DFT results

* CsCd4As3 (space group P4/mmm): r2SCAN+rVV10 C_v(50 K) 109.6 J/(mol K), C_v(100 K) 163.2 J/(mol K), C_v(200 K) 188.8 J/(mol K), C_v(298 K) 194.4 J/(mol K), C_v(600 K) 198.4 J/(mol K), C_v(1000 K) 199.2 J/(mol K)
* Ag1 Sr1 Zn2 (space group R3m, no. 160): r2SCAN meta-GGA ΔE_hull 51 meV/atom, atomisation energy per atom 2.12 eV per atom, density of states at the Fermi level 0.49 per eV per atom, γ_bare 4.64 mJ/(mol K²), ρ_calc 5.75 g/cm^3
* Ag1 C1 Th3 (space group Cmcm, no. 63): r2SCAN meta-GGA ΔE_hull 0.0 meV/atom, atomisation energy per atom 5.91 eV per atom, density of states at the Fermi level 0.77 per eV per atom, γ_bare 9.10 mJ/(mol K²), ρ_calc 10.83 g/cm^3, ΔH_f (incl. SOC) -0.262 eV per atom
* PbH2 (lead dihydride) (space group P4/nmm, no. 129): r2SCAN+rVV10 ΔE_hull 68 meV/atom, atomisation energy per atom 2.53 eV per atom, density of states at the Fermi level 0.10 per eV per atom, γ_bare 0.72 mJ/(mol K²), ρ_calc 5.79 g/cm^3, ΔH_f (incl. SOC) 0.060 eV per atom
* F6 Mo1 Sr1 (space group P-1, no. 2): r2SCAN+U C_v(50 K) 44.0 J/(mol K), C_v(100 K) 93.6 J/(mol K), C_v(200 K) 144.8 J/(mol K), C_v(298 K) 168.8 J/(mol K), C_v(600 K) 190.4 J/(mol K), C_v(1000 K) 196.0 J/(mol K)
* B1 C1 Fe2 La4 Zn2 (space group I4/mmm, no. 139): PBEsol+DMFT Sommerfeld coefficient γ 27.01 mJ/(mol K²)
* Ag3In with Al on 2 of 5 In sites: r2SCAN meta-GGA relative formation volume ΔV_f/V_elements -4.45 %, formation enthalpy -0.0283 eV/atom, energy above competing phases 0.0039 eV/atom
* Ca1 Mn4 O8 (space group R-3m, no. 166): r2SCAN+U ΔE_hull 77 meV/atom, density of states at the Fermi level 0.17 per eV per atom, γ_bare 5.3 mJ/(mol K²), ρ_calc 3.87 g/cm^3
* Gd2Pd3PtSn2 (space group P3m1): r2SCAN meta-GGA ΔE_hull 5 meV/atom, atomisation energy per atom 4.99 eV per atom, density of states at the Fermi level 0.47 per eV per atom, γ_bare 8.88 mJ/(mol K²), ρ_calc 10.81 g/cm^3, ΔH_f (incl. SOC) -0.909 eV per atom
* Au2 Pd1 Pt1 (space group R3m, no. 160): r2SCAN meta-GGA ΔE_hull 66 meV/atom, atomisation energy per atom 4.17 eV per atom, density of states at the Fermi level 0.51 per eV per atom, γ_bare 4.80 mJ/(mol K²), ρ_calc 17.75 g/cm^3, ΔH_f (incl. SOC) -0.020 eV per atom
* Ba4Re6O19 (space group I23): r2SCAN, quasi-harmonic to first order, at constant pressure, with the electrons' part, if any heat capacity at constant pressure at room temperature (r2SCAN) 568 J/(mol K)
* Ag7 In4 Mg1 (space group P-1, no. 2): r2SCAN meta-GGA ΔE_hull 67 meV/atom, atomisation energy per atom 2.64 eV per atom, density of states at the Fermi level 0.23 per eV per atom, γ_bare 6.6 mJ/(mol K²), ρ_calc 8.54 g/cm^3